Simulation summary

## AlInO₄Zn (space group Cmcm)
r²SCAN results
hole effective mass along a: 0.86 mₑ
hole mass parallel to the c-axis: 3.6 mₑ
hole effective mass along b: 6.5 mₑ

## Mn₅O₂₄P₆W (space group P1)
r2SCAN+U results
m*h (11° off [011]): 12 mₑ
m*h (12° off [011̄]): 18 mₑ

## C₁₂H₆Cl₄ (space group C2/c)
r2SCAN+rVV10 results
hole effective mass along b: 1.5 mₑ
hole mass parallel to the c-axis: 4.8 mₑ

## Cl₆RaSn₂ (space group C2/m)
r2SCAN+rVV10 results
hole effective mass along b: 1.1 mₑ
hole effective mass mh* at 6° from [001]: 1.6 mₑ
mh at 6° to the (100) plane normal: 9.6 mₑ

## UBrCl2 (space group Cmcm)
r2SCAN+rVV10 results
hole mass parallel to the c-axis: 33 mₑ
hole effective mass along b: 35 mₑ

## AgLa₂S₅Sb (space group Cmc2₁)
r²SCAN results
hole effective mass along b: 0.63 mₑ
hole mass parallel to the c-axis: 0.79 mₑ
hole effective mass along a: 1.1 mₑ

## Ca₅O₁₃V₃ (space group P6₃/m)
r²SCAN results
hole effective mass in the ab plane: 12 mₑ
hole mass parallel to the c-axis: 7.8 mₑ

## BaSr2CaTe4 (space group P2/m)
r2SCAN+rVV10 results
m*h (12° off [101]): 0.64 mₑ
hole effective mass along b: 0.66 mₑ
m*h (12° off [101̄]): 0.67 mₑ